DFT results

compound  space group  system  functional  result
cubic Pd<sub>3</sub>PtCu<sub>4</sub>  #229  -  HSE06  N(E) within ~0.4 eV of E<sub>F</sub> 0.558 states/eV per atom
rhombohedral Mo<sub>6</sub>Al<sub>7</sub>  #166  +1% [0001] uniaxial strain  PBEsol  N(E) within ~0.4 eV of E<sub>F</sub> 0.574 states/eV per atom; E(ε) − E(0) 1.466 meV/atom; uniaxial stress (tension positive) 3.206 GPa